Simulation summary

Q: What does DFT-r2SCAN give for tetragonal La2Rh2In in P4/mbm, tetragonal?
A: The colour CIELAB (L*) is 79, the colour CIELAB (a*) is 0.00, the colour CIELAB (b*) is 3 and the colour CIELAB (C*) is 3.

Q: What does DFT-r2SCAN give for hexagonal LaPt2 in P6/mmm, hexagonal?
A: The colour CIELAB (L*) is 78, the colour CIELAB (a*) is -1, the colour CIELAB (b*) is -3 and the colour CIELAB (C*) is 3.

Task: estimate the DFT-r2SCAN result for orthorhombic Sr2Ir2Cu in Immm, orthorhombic.
Answer: colour CIELAB (L*) 73, colour CIELAB (a*) -2, colour CIELAB (b*) -1 and colour CIELAB (C*) 2

Task: estimate the DFT-r2SCAN result for Y3Mg3Ir2Cu in P-62m.
Answer: colour CIELAB (L*) 81, colour CIELAB (a*) -2, colour CIELAB (b*) 2 and colour CIELAB (C*) 3

Q: What does DFT-r2SCAN give for orthorhombic Sr3Cu3Zn in Cmcm, orthorhombic?
A: The colour CIELAB (L*) is 86, the colour CIELAB (a*) is -3, the colour CIELAB (b*) is 8 and the colour CIELAB (C*) is 8.

Q: What does DFT-r2SCAN give for monoclinic Mg2Ag3Au2 in C2/m, monoclinic?
A: The colour CIELAB (L*) is 92, the colour CIELAB (a*) is 0.00, the colour CIELAB (b*) is 10 and the colour CIELAB (C*) is 10.

Task: estimate the DFT-r2SCAN result for monoclinic La2RhGe2 in C2/m, monoclinic.
Answer: colour CIELAB (L*) 74, colour CIELAB (a*) -2, colour CIELAB (b*) 0.00 and colour CIELAB (C*) 2

Task: estimate the DFT-r2SCAN result for tetragonal HoCr2Si2 in I4/mmm, tetragonal.
Answer: colour CIELAB (L*) 77, colour CIELAB (a*) 3, colour CIELAB (b*) 9 and colour CIELAB (C*) 10

Q: What does DFT-r2SCAN give for Ca2RhAu in P4/mmm?
A: The colour CIELAB (L*) is 82, the colour CIELAB (a*) is 4, the colour CIELAB (b*) is 1 and the colour CIELAB (C*) is 4.

Task: estimate the DFT-r2SCAN result for orthorhombic SrNiAl4 in Cmcm, orthorhombic.
Answer: colour CIELAB (L*) 81, colour CIELAB (a*) 2, colour CIELAB (b*) 0.00 and colour CIELAB (C*) 2

Q: What does DFT-r2SCAN give for orthorhombic LaZnAl in Imma, orthorhombic?
A: The colour CIELAB (L*) is 84, the colour CIELAB (a*) is -2, the colour CIELAB (b*) is 0.00 and the colour CIELAB (C*) is 2.

Task: estimate the DFT-r2SCAN result for tetragonal Sc4IrZn3 in P4/mmm, tetragonal.
Answer: colour CIELAB (L*) 74, colour CIELAB (a*) 3, colour CIELAB (b*) 4 and colour CIELAB (C*) 5

Task: estimate the DFT-r2SCAN result for trigonal CrFe2 in P-3m1, trigonal.
Answer: colour CIELAB (L*) 80, colour CIELAB (a*) 0.00, colour CIELAB (b*) -2 and colour CIELAB (C*) 2

Q: What does DFT-r2SCAN give for MnNi6Rh in P4/mmm?
A: The colour CIELAB (L*) is 84, the colour CIELAB (a*) is 0.00, the colour CIELAB (b*) is 1 and the colour CIELAB (C*) is 1.

Task: estimate the DFT-r2SCAN result for tetragonal Zr3Cu4Sn6 in I4/mmm, tetragonal.
Answer: colour CIELAB (L*) 79, colour CIELAB (a*) 2, colour CIELAB (b*) 2 and colour CIELAB (C*) 2

Task: estimate the DFT-r2SCAN result for Y2NbMnSi2 in P-4m2.
Answer: colour CIELAB (L*) 74, colour CIELAB (a*) -1, colour CIELAB (b*) -1 and colour CIELAB (C*) 1